First-principles data

formula	symmetry	functional	range-separation parameter μ [Å⁻¹]
Cs2CaGeCl6	Fm-3m	a fit to the RPA's screening (on r²SCAN's bands)	1.23
SbAsO₄	P2₁/m	a fit to the RPA's screening (on r²SCAN's bands)	1.29
trigonal yttrium oxide sulfide	-	a fit to the RPA's screening (on r²SCAN's bands)	1.39
Cs2AgAlP2	Ibam	a fit to the RPA's screening (on r²SCAN's bands)	1.21
BaSrPI	P21/m	a fit to the RPA's screening (on r²SCAN's bands)	1.15